DFT results

| Formula | Space group | System | Functional | Remark | Result |
|---|---|---|---|---|---|
| YRh2Sn | No. 123 | - | r2SCAN meta-GGA | - | ρλ along the worst axis 27.5 ×10⁻¹⁶ Ω m² |
| TlBr2 | Pnna | - | r²SCAN + spin-orbit coupling | - | S_undoped(900 K) with DOS scattering -957 μV K⁻¹ |
| CaAu2F8 | I422 | at 300 K | r2SCAN meta-GGA | - | cubic anharmonicity of the forces at classical thermal amplitudes as a percentage of the harmonic term 17; four-phonon scattering as a percentage of all scattering of heat-carrying phonons 12; 100 × κ_C/(κ_P + κ_C) 9 |
| ordered Cd0.6Zn0.4S | No. 119 | - | DFT (PBEsol) | - | volume per atom 22.4 Å³/atom |
| CuAgIn2Te4 | No. 6 | 2 + 2 superlattice | PET-OMat-S (machine-learned potential) | - | ΔE_f -0.24 eV/atom |
| Au4Cu5Zn | No. 12 | (100) slab, 13.4 Å film | HSE06 hybrid DFT | - | calculated VBM–CBM gap 0.00 eV |
| BaTe3 | No. 113 | - | DD-RSH-CAM with spin-orbit coupling | - | calculated DD-RSH-CAM E_g(min. direct) − E_g(fundamental) 0.01 eV |
| As2Se3 | C2/m | Nb substituting for As (3-fold site), 1 in 12 | rVV10 | doubtful | ΔE_sub -0.46 eV |
| ScPdSn | P-62m | - | r2SCAN meta-GGA | - | volume per atom 19.4 Å³/atom |
| I4/mmm In(001) on Fm-3m MgO(100) | - | - | r²SCAN+rVV10 | - | closest atomic contact across the interface 2.89 Å; interfacial dipole 0.719 eV |
| Mg2Zn3SSe4 | R3m | - | DFT (PBEsol) | - | θ_D^el 267.0 K |
| CaCo2SiGa | I4mm | on the lattice of CaCo2SiSb | r2SCAN meta-GGA | - | lowest zone-center optical phonon frequency (negative if imaginary) 149.9 cm-1 |
| K2BaNpO5 | No. 71 | - | r2SCAN meta-GGA | - | size of the spin moment per neptunium atom with spin-orbit interaction included 0.93 μ_B |
| K3NaTh2O6 | No. 15 | Nb on the Th site, site 4e at 0 0.25 0.25 | HSE06 hybrid DFT | - | donor level (0/+1) above E_v 4.02 eV; donor ionization energy (0/+1) 1.24 eV; acceptor ionization energy (-1/0) 4.77 eV; acceptor level (-1/0) below E_c 0.50 eV |
| Mn2Ga2Se5 | P-3m1 | at 600 K | r²SCAN+rVV10 | - | lattice thermal conductivity κ_L 1.5 W/m·K; κ_L (isotopically pure) 1.5 W/m·K; polycrystalline lattice thermal conductivity (100 nm grain size) 1.2 W/m·K; thermal diffusivity due to phonons 0.81 mm²/s; heat capacity at constant volume (C_v) 1.79 MJ/(m³ K); heat-capacity-weighted anharmonic linewidth-to-frequency ratio in percent 7.7 |
| Cu4HfTe4 | I-42m | electrons | HSE06 + spin-orbit coupling | - | (S²σ/τ)_max at T = 300 K 11 ×10¹⁰ W/(m K² s); (S²σ/τ)_max at T = 600 K 28 ×10¹⁰ W/(m K² s); (S²σ/τ)_max at T = 900 K 43 ×10¹⁰ W/(m K² s) |
| TiNiCo2 | P4/mmm | at 5 GPa | PBEsol+SOC | - | net spin moment 0.39 μB/atom |
| Sc6MnSb2 | No. 189 | - | r2SCAN meta-GGA | - | volume magnetization μ_0M 0.069 T; spin polarisation at the Fermi level 11 % |
| Ti10GaSb6 | No. 162 | - | r2SCAN meta-GGA | - | mean ε2 over 800–2500 nm (interband only, no Drude term) 39 |
| LiRaYS3 | No. 63 | - | r2SCAN meta-GGA | - | Li RMS displacement per axis at 298 K 0.114 Å; Ra RMS displacement per axis at 298 K 0.108 Å; Y RMS displacement per axis at 298 K 0.085 Å; S RMS displacement per axis at 298 K 0.093 Å |
| Sr3Fe2O5Br2 | No. 139 | - | r²SCAN+U+rVV10 and HSE06 | - | ε(0) 16.3 |
| GdBi2O4Br | No. 123 | - | r2SCAN meta-GGA | - | net spin moment 0.00 μB/atom |
| Y6C3Te | No. 11 | - | r2SCAN meta-GGA | - | E above hull 56 meV/atom; atomization energy per atom 5.62 eV/atom; mass per unit volume 5.23 g/cm³; heat of formation with spin-orbit effects included -0.636 eV/atom |
| ordered Mg0.5Hg0.5Te | No. 160 | - | r²SCAN+rVV10 | - | largest eigenvalue of κ_lat (r2SCAN, phonon BTE, T = 300 K) 1.77 W/m·K |